{"compound": "Co6Sn4B", "space_group": "P63/mmc", "method": "r2SCAN", "cell volume [Å³]": 316.1, "number of atoms in the cell": 22}
{"compound": "AuLaMgP2", "space_group": "P3m1, no. 156", "method": "LDA", "cell volume [Å³]": 103.3, "number of atoms in the cell": 5}
{"compound": "SnGe8As", "space_group": "R-3m, no. 166", "method": "r2SCAN+rVV10", "cell volume (hexagonal axes) [Å³]": 1412, "number of formula units Z": 6, "volume per atom [Å³]": 23.54}
{"compound": "CrMoN2", "space_group": "P4/mmm", "method": "optB88-vdW", "cell volume (Z = 1) [Å³]": 38.94}